Computed values

tetragonal MoPt₄Ti₅ (P4/mmm) | r²SCAN | ρ: 11.8 g cm⁻³
amorphous Ta–Au–Ti (56 at.% Ta, 35 at.% Au and 9 at.% Ti) | r²SCAN (remark: a learned potential made the glass) | mass density: 15.957 g cm⁻³ | mean coordination number ⟨r⟩: 12.23 | average bond length d_avg: 2.940 Å | ΔE_form: 0.020 eV atom⁻¹
orthorhombic ordered Ba₀.₅Sr₀.₅HN (Amm2) | r²SCAN | ρ: 4.219 g cm⁻³ | average nearest-neighbor distance: 1.520 Å | average bond length from Sr to its 10 closest atoms: 2.838 Å | average bond length from Ba to its 10 closest atoms: 2.825 Å
CoPdZrO6 (P42nm) | r2SCAN+U | ρ: 6.06 g cm⁻³ | signed distance to the hull of all other phases (positive above): 175 meV per atom
InGe3P (Imm2) | r2SCAN+rVV10 | ρ: 5.08 g cm⁻³ | signed distance to the hull of all other phases (positive above): 35 meV per atom | atomization energy per atom: 3.78 eV atom⁻¹
tetragonal Nb₆O (P4₂/mnm) | r²SCAN | ρ: 8.20 g cm⁻³ | signed distance to the hull of all other phases (positive above): 78 meV per atom | atomization energy per atom: 6.48 eV atom⁻¹ | electronic density of states at the Fermi level N(E_F): 0.62 per eV per atom
tetragonal AgGaSe₃Zn (I4̄2d) | r²SCAN | ρ: 5.51 g cm⁻³ | signed distance to the hull of all other phases (positive above): 16 meV per atom | atomization energy per atom: 3.09 eV atom⁻¹
CoTiO4 (I41md) | r2SCAN+U | ρ: 4.93 g cm⁻³ | signed distance to the hull of all other phases (positive above): 153 meV per atom
triclinic F₈Fe₈Mg₄O₃₂S₇Se (P1) | r2SCAN+U | ρ: 3.42 g cm⁻³ | signed distance to the hull of all other phases (positive above): 69 meV per atom
monoclinic ordered Hf₀.₂₅Ti₀.₂₅Zr₀.₅Se₂ (C2) | r2SCAN+D3(BJ) | ρ: 5.869 g cm⁻³ | average nearest-neighbor distance: 2.615 Å | unit cell dimension a: 12.28 Å | cell parameter along the b axis: 7.444 Å | c: 6.440 Å | angle β between the conventional lattice vectors a and c: 90.01 deg
rock-salt GaN (Fm-3m) | r²SCAN | ρ: 7.42 g cm⁻³ | signed distance to the hull of all other phases (positive above): 475 meV per atom | atomization energy per atom: 3.99 eV atom⁻¹ [experimental value: GaN (P63mc): density 6.1 g/cm³ (298 K); GaN (wurtzite, P63mc): cohesive energy 203 kcal/mol, or 4.4 eV per atom]
hexagonal AgPbTm (P6̄2m) | r²SCAN | ρ: 11.26 g cm⁻³ | signed distance to the hull of all other phases (positive above): 23 meV per atom | electronic density of states at the Fermi level N(E_F): 0.12 per eV per atom
Hf4Ni3Rh (Pmm2) | r²SCAN | ρ: 12.51 g cm⁻³ | signed distance to the hull of all other phases (positive above): 21 meV per atom | atomization energy per atom: 6.20 eV atom⁻¹ | electronic density of states at the Fermi level N(E_F): 0.65 per eV per atom
orthorhombic AlHO₂ (Pmn2₁) | r²SCAN | ρ: 3.54 g cm⁻³ | signed distance to the hull of all other phases (positive above): 26 meV per atom | atomization energy per atom: 5.37 eV atom⁻¹ [experimental value: density 3.533 g/cm³ (δ)]
hexagonal InMg₃Sr (P6₃/mmc) | r²SCAN | ρ: 2.95 g cm⁻³ | signed distance to the hull of all other phases (positive above): 178 meV per atom | atomization energy per atom: 1.94 eV atom⁻¹ | electronic density of states at the Fermi level N(E_F): 0.65 per eV per atom
rhombohedral Cd₃IrLa₃ (R3̄) | r²SCAN | ρ: 7.94 g cm⁻³ | signed distance to the hull of all other phases (positive above): 28 meV per atom | atomization energy per atom: 3.68 eV atom⁻¹ | electronic density of states at the Fermi level N(E_F): 0.64 per eV per atom
amorphous Ti–Zr–Si–B (37 at.% Ti, 27 at.% Zr, 16 at.% Si and 20 at.% B) | r²SCAN (remark: a learned potential made the glass) | mass density: 5.11 g cm⁻³
CaHfSb2 (R-3m) | r²SCAN | ρ: 6.85 g cm⁻³ | atomization energy per atom: 4.30 eV atom⁻¹ | electronic density of states at the Fermi level N(E_F): 0.176 per eV per atom
trigonal AsSb₄Te₇ (P3̄m1) | r2SCAN+rVV10 (remark: elastically unstable) | ρ: 6.40 g cm⁻³
CCr₂Ga MAX phase (P6₃/mmc), spin-unpolarized | r²SCAN | ρ: 7.08 g cm⁻³ | atomization energy per atom: 4.37 eV atom⁻¹ | electronic density of states at the Fermi level N(E_F): 0.693 per eV per atom [experimental value: CCr2Ga (P63/mmc): density 6.81 g/cm³ (theoretical density from lattice parameters)]
orthorhombic InPt₄Sc₃ (Pmma) | r²SCAN | ρ: 12.11 g cm⁻³ | signed distance to the hull of all other phases (positive above): 17 meV per atom | atomization energy per atom: 5.80 eV atom⁻¹ | electronic density of states at the Fermi level N(E_F): 0.46 per eV per atom
monoclinic GaMoO₂ (P2/c) | r2SCAN+U | ρ: 6.14 g cm⁻³
rhombohedral ordered Hg₀.₂₅Cd₀.₇₅Te₂ (R3̄) | r2SCAN+rVV10 | ρ: 6.97 g cm⁻³ | signed distance to the hull of all other phases (positive above): 57 meV per atom | atomization energy per atom: 2.29 eV atom⁻¹
Cu6InP3 (Pmm2) | r2SCAN+rVV10 | ρ: 6.42 g cm⁻³ | signed distance to the hull of all other phases (positive above): 35 meV per atom | atomization energy per atom: 3.91 eV atom⁻¹ | electronic density of states at the Fermi level N(E_F): 0.30 per eV per atom
amorphous Bi₀.₆₅Ta₀.₂₂W₀.₁₃Ox | r2SCAN+rVV10 (remark: a learned potential made the glass) | mass density: 8.28 g cm⁻³
rhombohedral CoFe₆Ni₂Y₃ (R3̄m) | r²SCAN | ρ: 6.99 g cm⁻³
Hf2Ni3As3 (Pnma) | r²SCAN | ρ: 10.41 g cm⁻³ | signed distance to the hull of all other phases (positive above): -5 meV per atom | atomization energy per atom: 5.17 eV atom⁻¹ | electronic density of states at the Fermi level N(E_F): 0.47 per eV per atom
trigonal As₂Ca₄O₉ (P3̄c1) | r²SCAN | ρ: 4.03 g cm⁻³ | signed distance to the hull of all other phases (positive above): 169 meV per atom | atomization energy per atom: 5.07 eV atom⁻¹
rhombohedral Ge₅Te₆ (R3̄m) | rev-vdW-DF2 | ρ: 6.22 g cm⁻³ | signed distance to the hull of all other phases (positive above): 16 meV per atom | electronic density of states at the Fermi level N(E_F): 0.59 per eV per atom
cubic AsNa₃ (Pm3̄m) | HSE | ρ: 1.347 g cm⁻³ | average nearest-neighbor distance: 2.809 Å | unit cell dimension a: 5.618 Å | ⟨d⟩ from the Na site to its 2 NNs: 2.809 Å [experimental value: AsNa3 (P63/mmc): density 2.37 g/cm³ (X-ray density)]
amorphous zirconium lanthanum oxynitride (Zr₀.₈₂La₀.₁₈O₀.₉₁₆N₀.₆₆₃) | r2SCAN+rVV10 (remark: a learned potential made the glass) | mass density: 5.750 g cm⁻³ | Young's modulus E: 133.057 GPa | average number of nearest neighbors per cation: 6.060 | average bond length d_avg: 2.237 Å | ΔE_form: -2.795 eV atom⁻¹
tetragonal N₆W₂Y₃ (I4/mmm) | r²SCAN | ρ: 8.27 g cm⁻³